compound; symmetry; theory; plasma frequency [eV]; root-mean-square Fermi velocity [×10⁵ m/s]; electrical resistivity times electron MFP [×10⁻¹⁶ Ω m²]; ω_p,min [eV]; maximum plasma frequency [eV]; ρλ product along the best axis [×10⁻¹⁶ Ω m²]
monoclinic MnNi₅ intermetallic; Cm; r²SCAN; 5.73; 3.82; 8.00; 5.08; 6.53; 5.40
Sc5Zr4N10; C2/m; r²SCAN; 2.73; 5.47; 37.0; 2.30; 3.19; 28.7